DFT results

| Compound | Space group | Case | Method | Remark | Result |
|---|---|---|---|---|---|
| Cr4OF11 | P1, triclinic | - | r2SCAN+U | - | bulk modulus 51 GPa |
| PtTi6Sb2 | P-62m, hexagonal | - | DFT (r2SCAN) | - | resistivity times mean free path along worst axis 57.6 ×10⁻¹⁶ Ω m² |
| Y3ZrO | Pm-3m | - | r2SCAN+rVV10 | - | bulk modulus 73 GPa |
| PdZr4C2 | Cmcm, orthorhombic | - | DFT (r2SCAN) | - | absorption of a small sphere in water (400 to 700 nm) 17 μm²/μm³; absorption of a small sphere in water (700 to 1350 nm) 6.4 μm²/μm³ |
| ZnSn0.5Si0.5As2 | I-42d, tetragonal | randomly substituted solid solution | r2SCAN+rVV10 | - | mixing energy 11.8 meV/atom; interaction parameter 0.189 eV per shared site; density 5.20 g/cm³; volume above Vegard's law 0.0 % |
| SnIn3Au2Pd2 | Pmm2, orthorhombic | - | DFT (PBEsol) | - | energy of formation -0.35 eV/atom |
| Nd2GeCl2 | P-3m1 | - | r2SCAN+rVV10 | - | distance to the next valence band 0.00 eV |
| BaSrAuAg | F-43m | - | HISS | - | bulk modulus 29 GPa |
| NiTaGe | P-62m, hexagonal | - | DFT (r2SCAN) | - | density of states within about 0.2 eV of the Fermi level 0.689 states/eV per atom |
| ordered Ga0.5Al0.5F3 | R-3, rhombohedral | - | DFT (r2SCAN) | - | shear modulus 59.1 GPa; Young's modulus 123 GPa; Poisson ratio 0.04; density 3.94 g/cm³; hydrostatic bulk modulus 37.1 GPa; universal anisotropy index 2.2 |
| AlTa2C MAX phase | - | - | BEEF-vdW | - | elastic constant C33 333 GPa; elastic constant C44 154 GPa; elastic constant C66 112 GPa |
| TiSi2-type Al2Ru | - | holes | r2SCAN+SOC | The undoped crystal's own electrons and holes change the coefficient by 10 μV/K or more up to 10¹⁸ per cm³ at 300 K, up to 10¹⁹ at 600 K and up to 10¹⁹ at 900 K, and the second set's often at heavier doping and lower temperature too. Those values hang on the gap, and on giving electrons and holes the same relaxation time. HSE06 gives these bands a gap of 0.58 eV | highest power factor over relaxation time (with a coefficient of at least 100 microvolt per K, 900 K) 10 ×10¹⁰ W/(m K² s) |
| Zn3NiSc2 | R-3m, rhombohedral | - | DFT (r2SCAN) | - | electrons per atom (filled shells, Sc 3d) 2.1; band centre from the Fermi level (filled shells, Sc 3d) -1.66 eV; electrons per atom (filled shells, Ni 3d) 8.9; band centre from the Fermi level (filled shells, Ni 3d) -1.81 eV; electrons per atom (filled shells, Zn 3d) 9.9; band centre from the Fermi level (filled shells, Zn 3d) -7.36 eV |
| GaIrV4C2 | P-6m2, hexagonal | - | DFT (r2SCAN) | - | resistivity times mean free path along worst axis 33.5 ×10⁻¹⁶ Ω m² |
| AuBiAgTe3 | P21/m, monoclinic | - | r2SCAN+rVV10 | - | states at Fermi level with spin-orbit coupling 0.45 per eV per atom |
| NbBO4(100)/KH(110) stack | - | - | r2SCAN+rVV10 | - | work of separation 1.37 J/m²; shortest distance across 1.84 Å; interface dipole 3.72 eV |